Calculated properties

Q: What does r2SCAN give for Au6GeBi2 (P-3m1)?
A: The energy above hull is 102 meV/atom, the cohesive energy is 3.12 eV/atom, the states at Fermi level is 0.34 per eV per atom, the unenhanced Sommerfeld coefficient is 7.20 mJ/(mol K²), the density is 14.87 g/cm³ and the formation energy with spin-orbit coupling is 0.135 eV/atom.

Q: What does PBEsol+DMFT give for CoSn2 (I4/mcm) (-0.8% biaxial strain in the (100) plane)?
A: The electronic heat capacity coefficient γ is 4.488 mJ/(mol K²).

Task: estimate the r2SCAN result for ordered ScIn0.8Al0.2 (P4/mmm).
Answer: energy above hull 6 meV/atom, cohesive energy 3.87 eV/atom, states at Fermi level 0.53 per eV per atom, unenhanced Sommerfeld coefficient 2.52 mJ/(mol K²) and density 5.45 g/cm³

Q: What does r2SCAN, harmonic give for PbNb2O6 (Pbcn)?
A: The ratio of the lowest phonon gap's upper edge to its lower (1 if there is no gap) by r2SCAN is 1.02, the zero-point energy by r2SCAN is 62.9 meV per atom and the vibrational entropy at 298 K by r2SCAN is 205.2 J/(mol K).

Q: What does PBEsol+DMFT give for NbAg8 (I4/mmm)?
A: The electronic heat capacity coefficient γ is 23.661 mJ/(mol K²).

Q: What does PBEsol+DMFT give for Ni2CoGe (F-43m)?
A: The electronic heat capacity coefficient γ is 9.116 mJ/(mol K²).

Q: What does PBEsol+DMFT give for MgTi2Cu3 (P4/mmm) (on the lattice of MgTi2Pd3)?
A: The electronic heat capacity coefficient γ is 20.436 mJ/(mol K²).

Q: What does r2SCAN give for PtSi3P2 (P1)?
A: The isochoric heat capacity (50 K) is 15.6 J/(mol K), the isochoric heat capacity (100 K) is 48.6 J/(mol K), the isochoric heat capacity (200 K) is 99.0 J/(mol K), the isochoric heat capacity (298 K) is 121.8 J/(mol K), the isochoric heat capacity (600 K) is 141.6 J/(mol K) and the isochoric heat capacity (1000 K) is 147.0 J/(mol K).

Q: What does r2SCAN give for HfVB2 (Amm2)?
A: The energy above hull is 94 meV/atom, the cohesive energy is 6.63 eV/atom, the states at Fermi level is 0.36 per eV per atom, the unenhanced Sommerfeld coefficient is 3.40 mJ/(mol K²), the density is 9.48 g/cm³ and the formation energy with spin-orbit coupling is -0.775 eV/atom.

Q: What does r2SCAN give for Fe3Ni4Zn (Pmmm)?
A: The energy above hull is 47 meV/atom, the cohesive energy is 4.36 eV/atom, the states at Fermi level is 0.54 per eV per atom, the unenhanced Sommerfeld coefficient is 10.16 mJ/(mol K²) and the density is 8.55 g/cm³.

Q: What does PBEsol+DMFT give for TaW6Mo (P4/mmm)?
A: The electronic heat capacity coefficient γ is 7.664 mJ/(mol K²).

Task: estimate the PBEsol+DMFT at 600 K with a fixed double counting result for Nb5V (C2/m).
Answer: magnetic ions' share of the states at the poorer edge of the gap by DMFT, taken as 0 if there is no gap or a wide band sets it 0.00 % and electronic heat capacity coefficient by DMFT 26.34 mJ/(mol K²)